{"formula": "O9Rb2Si4", "sg": "P6_3/m", "case": "at 600 K", "xc": "r2SCAN", "single-grain lattice thermal conductivity κl (a axis, 100 nm grain) [W/m-K]": 2.2, "lattice contribution to the thermal conductivity along b within one grain of size 100 nm [W/m-K]": 2.2, "grain-interior phonon thermal conductivity parallel to c at 100 nm grain size [W/m-K]": 4.0}